Calculated properties

crystal, symmetry, system, theory, calculated Eg [eV]
intermetallic Fe2CoNi, Pmmm, -, BEEF-vdW, 0.00
scandium titanium tin nitride Sc2Ti2Sn2N, I4/mmm, "(001) surface plane, 14.7 Å thick", HSE06, 0.00
CsRb2CeI8, P2/m, -, r2SCAN+rVV10, 0.00
Cu2Li2SiTe3Se, Pnma, -, HSE06, 1.66
Co2NiSn4, R-3m, -, r2SCAN+rVV10, 0.00
strontium scandium indium chloride SrScInCl6, P-31c, -, HSE06, 3.60
intermetallic LaAg2Pt3, Cmmm, -, HSE06, 0.00
elpasolite NiNaRb2F6(110) slab, -, 5.9 Å thick, HSE06, 3.47